DFT results

According to r²SCAN, HfTi2C (C2/m) has a ρ_calc of 7.52 g cm⁻³, a ΔE vs. competing phases of 119 meV/atom, a cohesive energy of 6.29 eV/atom and a density of states at the Fermi level of 0.69 per eV per atom.
At the r²SCAN level, YSi3 (I4/mmm) shows a ρ_calc of 4.07 g cm⁻³, a ΔE vs. competing phases of 161 meV/atom, a cohesive energy of 4.85 eV/atom and a density of states at the Fermi level of 0.34 per eV per atom.
At the r²SCAN level, TiAu2Zn (P4/mmm, #123) shows a ρ_calc of 12.92 g cm⁻³, a ⟨dNN⟩ of 2.758 angstrom, an a of 3.038 angstrom, a c-axis length of 7.065 angstrom and an average nearest-neighbor distance at the 12-coordinate Zn site of 2.835 angstrom.
According to PBEsol, RbLuPtTeO7 (Ima2) has a ρ_calc of 8.20 g cm⁻³ and a ΔE vs. competing phases of 70 meV/atom.
According to r²SCAN, Hg2As3P (P2_1, #4) has a ρ_calc of 6.91 g cm⁻³ and a cohesive energy of 2.12 eV/atom.
At the r²SCAN level, Si9O4N6 (P2_1, #4) shows a ρ_calc of 2.62 g cm⁻³, a ΔE vs. competing phases of 69 meV/atom and a cohesive energy of 5.94 eV/atom.
At the r2SCAN+rVV10 level, amorphous Sb28Ge24Se25Te23 (remark: a learned potential made the glass) shows a volumetric mass density of 5.418 g cm⁻³, an E-modulus of 24.157 GPa, a mean coordination number (MCN) of 2.887, a mean bond length of 2.688 angstrom and a formation energy E_f of -0.038 eV/atom.
According to r²SCAN, Sc7V8MoO32 (C2, #5) has a ρ_calc of 4.41 g cm⁻³, a ΔE vs. competing phases of 58 meV/atom and a cohesive energy of 6.36 eV/atom.
At the r2SCAN+U+rVV10 level, CaCu6MnTc8O24 (R3, #146) shows a ρ_calc of 6.54 g cm⁻³ and a ΔE vs. competing phases of 26 meV/atom.
At the r²SCAN level, amorphous Co64B27P9 (remark: a learned potential made the glass) shows a density d of 7.73 g cm⁻³.
At the r²SCAN level, BeCN2 (P2_1/c, #14) shows a ρ_calc of 2.70 g cm⁻³, a ΔE vs. competing phases of -80 meV/atom and a cohesive energy of 5.84 eV/atom.
At the r2SCAN+rVV10 level, a-Ge-As-S-Se (20 at.% As, 20 at.% S and 12 at.% Se, balance Ge) (remark: a learned potential made the glass) shows a volumetric mass density of 4.456 g cm⁻³, an E-modulus of 40.230 GPa, a mean coordination number (MCN) of 3.157, a mean bond length of 2.430 angstrom and a formation energy E_f of -0.044 eV/atom.
At the r²SCAN level, HfGeO4 (I4_1/amd, #141) shows a ρ_calc of 7.52 g cm⁻³, a ΔE vs. competing phases of 20 meV/atom and a cohesive energy of 6.41 eV/atom.
At the r²SCAN level, SrScO2 (P2_1/m, #11) shows a ρ_calc of 3.45 g cm⁻³, a ΔE vs. competing phases of 45 meV/atom, a cohesive energy of 6.02 eV/atom and a density of states at the Fermi level of 0.17 per eV per atom.
According to r2SCAN+rVV10, amorphous hafnium strontium oxide (Hf0.64Sr0.36O1.64) (remark: a learned potential made the glass) has a volumetric mass density of 7.451 g cm⁻³, an E-modulus of 100.509 GPa, an average cation coordination number of 6.311, a mean bond length of 2.278 angstrom and a formation energy E_f of -3.602 eV/atom.
According to r²SCAN, AgGaGe2P4 (I-4) has a ρ_calc of 4.49 g cm⁻³, a ΔE vs. competing phases of 23 meV/atom and a cohesive energy of 3.52 eV/atom.
At the r²SCAN level, TiAu4In (Pmmm, #47) shows a ρ_calc of 14.7 g cm⁻³.
At the r2SCAN+rVV10 level, CdAu2GeTe4 (I-4) shows a ρ_calc of 7.28 g cm⁻³, a ΔE vs. competing phases of 86 meV/atom, a cohesive energy of 2.98 eV/atom and a density of states at the Fermi level of 0.04 per eV per atom.
According to r²SCAN, Ta4NiP (Cccm) has a ρ_calc of 14.60 g cm⁻³, a ΔE vs. competing phases of 6 meV/atom, a cohesive energy of 7.27 eV/atom and a density of states at the Fermi level of 0.63 per eV per atom.
At the r2SCAN+rVV10 level, Y7O7Te2Cl2F (R3m) shows a ρ_calc of 5.24 g cm⁻³, a ΔE vs. competing phases of 62 meV/atom and a cohesive energy of 6.56 eV/atom.
According to r²SCAN, 1T-ZrS2 (P-3m1, #164) has a ρ_calc of 3.58 g cm⁻³, a ΔE vs. competing phases of -62 meV/atom and a cohesive energy of 5.66 eV/atom. In the lab, it shows a density of 3.82 g/cm³ (hexagonal, 298 K) and a cohesive energy of 5.98 eV per atom (heats of formation).
According to r²SCAN, W3Ru3Cd (Cm, #8) has a ρ_calc of 14.75 g cm⁻³, a cohesive energy of 6.20 eV/atom and a density of states at the Fermi level of 0.633 per eV per atom.
According to r2SCAN+rVV10, Y2GaS (Cmcm, #63) has a ρ_calc of 5.22 g cm⁻³, a ΔE vs. competing phases of 2 meV/atom, a cohesive energy of 5.26 eV/atom and a density of states at the Fermi level of 0.38 per eV per atom.
At the r²SCAN level, SrCa5Se6 (C2/m, #12) shows a ρ_calc of 3.916 g cm⁻³, a ⟨dNN⟩ of 2.957 angstrom, an a of 7.342 angstrom, a lattice constant b of 12.72 angstrom, a c-axis length of 7.341 angstrom and a ∠(a, c) of the conventional cell of 109.5 °.